Crystal, Symmetry, Method, Result
monoclinic Pd4Cu3Ge2, C2/m, r2SCAN meta-GGA, energy above the ground-state hull 77 meV atom⁻¹; atomization energy per atom 4.25 eV per atom; Fermi-level density of states 0.28 per eV per atom; γ_bare 5.85 mJ/(mol K²); mass density 10.26 g/cm³
tetragonal Ta2Co, I4/mcm, PBEsol+DMFT, coefficient of the T-linear term in the electronic heat capacity 5.946 mJ/(mol K²)
orthorhombic Nb2Ni2Sn, Cmmm, r2SCAN meta-GGA, energy above the ground-state hull 79 meV atom⁻¹; atomization energy per atom 5.28 eV per atom; Fermi-level density of states 0.58 per eV per atom; γ_bare 6.85 mJ/(mol K²); mass density 9.06 g/cm³; formation energy with SOC -0.193 eV per atom
Ni2IrAu, P4/mmm, r2SCAN meta-GGA, energy above the ground-state hull 88 meV atom⁻¹; atomization energy per atom 4.89 eV per atom; Fermi-level density of states 0.92 per eV per atom; γ_bare 8.64 mJ/(mol K²); mass density 15.81 g/cm³; formation energy with SOC 0.058 eV per atom
Co8RhPt, P4/m, PBEsol+DMFT, coefficient of the T-linear term in the electronic heat capacity 148.2 mJ/(mol K²)
trigonal YAgGa2Al2, P-3m1, r2SCAN meta-GGA, energy above the ground-state hull 81 meV atom⁻¹; atomization energy per atom 3.64 eV per atom; Fermi-level density of states 0.17 per eV per atom; γ_bare 2.34 mJ/(mol K²); mass density 5.83 g/cm³
hexagonal Y3Sc2Ge3, P63/mcm, "r2SCAN, harmonic, at constant volume", isochoric heat capacity at 298 K from r2SCAN harmonic lattice dynamics 190.4 J/(mol K)
Heusler Ni2TaGa, -, r2SCAN meta-GGA, energy above the ground-state hull 37 meV atom⁻¹; atomization energy per atom 5.39 eV per atom; Fermi-level density of states 0.48 per eV per atom; γ_bare 4.48 mJ/(mol K²); mass density 11.77 g/cm³; formation energy with SOC -0.367 eV per atom